Simulation summary

Calculations on Ni2O6PaRb3 (space group C2/m, No. 12) with r2SCAN+U yield a band gap pressure coefficient of -0.7 meV/GPa, a calculated band gap volume deformation potential of 0.07 eV, a calculated derivative of the smallest direct gap with respect to ln V of 0.28 eV, a slope of ln(magnetic moment) vs. ln(volume) of -0.01 and a bulk modulus (K) of 94.6 GPa.
With r2SCAN+rVV10, we obtain for Sn3F8 (space group P21/c) a band gap pressure coefficient of -47.3 meV/GPa, a calculated band gap volume deformation potential of 1.37 eV, a calculated derivative of the smallest direct gap with respect to ln V of 1.42 eV and a bulk modulus (K) of 29.0 GPa.
With r2SCAN, we obtain for Ca6Ge2O (space group Fm-3m, No. 225) a band gap pressure coefficient of -19.7 meV/GPa, a calculated band gap volume deformation potential of 0.91 eV, a calculated derivative of the smallest direct gap with respect to ln V of 1.37 eV and a bulk modulus (K) of 46.1 GPa.
Calculations on O2Y (space group P-1, No. 2) with r2SCAN yield a band gap pressure coefficient of -13.5 meV/GPa, a calculated band gap volume deformation potential of 1.77 eV, a calculated derivative of the smallest direct gap with respect to ln V of 1.49 eV, a slope of ln(magnetic moment) vs. ln(volume) of 0.03 and a bulk modulus (K) of 130 GPa.
With r2SCAN+U, we obtain for AgCrF6Ni (space group P-31c, No. 163) a band gap pressure coefficient of -85.8 meV/GPa, a calculated band gap volume deformation potential of 4.52 eV, a calculated derivative of the smallest direct gap with respect to ln V of 4.59 eV, a slope of ln(magnetic moment) vs. ln(volume) of 0.02 and a bulk modulus (K) of 52.7 GPa.
With r2SCAN+rVV10, we obtain for C13H13FN2OS (space group P-1, No. 2) a band gap pressure coefficient of -155 meV/GPa, a calculated band gap volume deformation potential of 1.56 eV, a calculated derivative of the smallest direct gap with respect to ln V of 1.28 eV and a bulk modulus (K) of 10.1 GPa.
Calculations on dilithium cyanamide (space group I4/mmm, No. 139) with r2SCAN yield a band gap pressure coefficient of 30.2 meV/GPa, a calculated band gap volume deformation potential of -1.46 eV, a calculated derivative of the smallest direct gap with respect to ln V of -1.46 eV and a bulk modulus (K) of 48.3 GPa.
With r2SCAN, we obtain for Gd3Lu5O12 (space group P1, No. 1) a band gap pressure coefficient of 8.8 meV/GPa, a calculated band gap volume deformation potential of -1.36 eV, a calculated derivative of the smallest direct gap with respect to ln V of -1.53 eV, a slope of ln(magnetic moment) vs. ln(volume) of 0.02 and a bulk modulus (K) of 154 GPa.
With r2SCAN+rVV10, we obtain for C6H7Cl2N (space group P-1, No. 2) a band gap pressure coefficient of 11.6 meV/GPa, a calculated band gap volume deformation potential of -0.18 eV, a calculated derivative of the smallest direct gap with respect to ln V of -0.32 eV and a bulk modulus (K) of 15.8 GPa.
Calculations on AgF6FeZn (space group P-31c, No. 163) with r2SCAN+U yield a band gap pressure coefficient of -90.9 meV/GPa, a calculated band gap volume deformation potential of 4.14 eV, a slope of ln(magnetic moment) vs. ln(volume) of 0.02 and a bulk modulus (K) of 45.5 GPa.
Calculations on P2SiSr (space group I-42d, No. 122) with r2SCAN yield a band gap pressure coefficient of -111 meV/GPa, a calculated band gap volume deformation potential of 5.91 eV, a calculated derivative of the smallest direct gap with respect to ln V of 5.91 eV and a bulk modulus (K) of 53.4 GPa.
With r2SCAN+U, we obtain for F6FeV (space group R-3, No. 148) a band gap pressure coefficient of 25.5 meV/GPa, a calculated band gap volume deformation potential of -0.63 eV, a calculated derivative of the smallest direct gap with respect to ln V of -0.19 eV, a slope of ln(magnetic moment) vs. ln(volume) of -0.02 and a bulk modulus (K) of 24.6 GPa.